Computed values

r2SCAN+U gives LiNiO2 [I41/amd] a unit cell volume (32 atoms) of 266.9 Å³ and a volume per atom of 8.340 Å³. LDA predicts that HfGa2F8 [C2/m, #12] has a cell volume V of 289.6 Å³, a number of formula units Z of 2 and a volume per atom of 13.16 Å³.